At the PBEsol level, Nb4Au (C2/m) shows a lowest optical-branch frequency at the BZ center (negative for an imaginary mode) of 59.30 cm-1. At the r²SCAN+D3(BJ) level, pilsenite (Bi4Te3) (R-3m) (at 1.5 GPa) shows a lowest optical-branch frequency at the BZ center (negative for an imaginary mode) of 29.45 cm-1. At the HSE06 level, iron(II) oxide (P4₂/mmc) (remark: not the ground state; doubtful: it relaxed to a cell whose proportions differ from the given one's by over 8%) shows a lowest optical-branch frequency at the BZ center (negative for an imaginary mode) of 162.8 cm-1. According to BEEF-vdW, ScAlN₂ (R3m) (+3% biaxial strain in the (0001) plane) has a lowest optical-branch frequency at the BZ center (negative for an imaginary mode) of 184.5 cm-1. At the BEEF-vdW level, WMo₂Cr (F4̄3m) (-1.5% biaxial strain in the (001) plane) shows a lowest optical-branch frequency at the BZ center (negative for an imaginary mode) of 178.3 cm-1. At the r2SCAN level, Ti3Al2 (R-3m) shows a lowest optical-branch frequency at the BZ center (negative for an imaginary mode) of 187.3 cm-1. According to HSE06, TaVMoRu (P4mm) (+1% biaxial strain in the (100) plane) has a lowest optical-branch frequency at the BZ center (negative for an imaginary mode) of 130.5 cm-1. According to HSE06, Ag2CoSn (P63/mmc) (remark: doubtful: the run may have ended in a false, metastable or unconverged electronic or spin state) has a lowest optical-branch frequency at the BZ center (negative for an imaginary mode) of -407.1 cm-1. According to r2SCAN, Zr3C2N (P-3m1) has a lowest optical-branch frequency at the BZ center (negative for an imaginary mode) of 136.3 cm-1. At the PBEsol level, YGeNO₂ (Imma) shows a lowest optical-branch frequency at the BZ center (negative for an imaginary mode) of -58.67 cm-1, an average ε∞ of 6.204 and a long-wavelength refractive index n∞ averaged over polarisation directions of 2.491. According to r2SCAN, In₄HgSeTe₂ (P2/m) has a lowest optical-branch frequency at the BZ center (negative for an imaginary mode) of 30.66 cm-1.